Calculated properties

1. orthorhombic V6MnCo in Cmmm, at a pressure of 5 GPa: HSE06 volume 11.8 Å³ per atom
2. monoclinic U2Pu3O10 in C2/m: r²SCAN+U computed band gap 0.19 eV
3. GaMo4Se8 in Imm2: r²SCAN gap slope with pressure -16.3 meV/GPa, computed gap slope with log volume 1.36 eV, computed least direct gap slope with log volume 0.83 eV, log moment slope with log volume 0.59, hydrostatic bulk modulus 83.4 GPa
4. monoclinic Au2Ag3 in C2/m: PBEsol lowest optical phonon at the zone centre (negative if imaginary) 83.04 cm⁻¹
5. B4N3P in Amm2, C substituting for P, 1 in 8: r²SCAN substitution energy -3.03 eV
6. trigonal Cu2GaAlO4 in P-3m1, Ga vacancy defect, optimal growth conditions for forming the defect: r²SCAN with HSE06 band edges (remark: further charges may be stable) formation energy with Fermi level at valence band top (charge -2) 5.88 eV, formation energy with Fermi level at valence band top (charge -3) 7.08 eV
7. tetragonal SrIn4 in I4/mmm: r²SCAN resistivity times mean free path along worst axis 62.5 ×10⁻¹⁶ Ω m²
8. cotunnite-type ThS2: r²SCAN rms displacement along one axis at 298 K (Th) 0.083 Å, rms displacement along one axis at 298 K (S) 0.090 Å
9. triclinic C21H16FN in P-1: r²SCAN+rVV10 electron density of states mass 7.1 m_e, effective density of conduction states at 300 K 4.7e+20 per cm³, distance to the next conduction band 0.00 eV, hole mass 7.1 m_e, hole density of states mass 6.3 m_e, effective density of valence states at 300 K 4e+20 per cm³
10. ScIr2Cd in Fm-3m: SCAN computed band gap 0.00 eV
11. monoclinic NaLiPdF5 in C2/c: r²SCAN computed least direct gap 1.10 eV
12. β-SnSe, (010)-oriented surface, Sn termination above Se: r²SCAN+rVV10 surface energy 0.26 J/m²
13. orthorhombic Nb2Ru3Pd3 in Pmmm: r²SCAN width of hyperbolic range 0.00 eV, mean interband ε2 from 800 to 2500 nm 47
14. orthorhombic Ba2SnBi2 in Immm: r²SCAN+rVV10 volume 37.6 Å³ per atom
15. orthorhombic Ce2OSBr2 in Pmc21: r²SCAN+rVV10 magnetic moment 0.00 μB per atom
16. cobaltaustinite (CaCo(AsO4)(OH)): r²SCAN+U largest spin moment within a sphere 2.56 μB, mean spin splitting in the top 1 eV of filled states 0.008 eV, mean spin splitting in the bottom 1 eV of empty states 0.007 eV, best other order less best altermagnet 1.1 meV per magnetic atom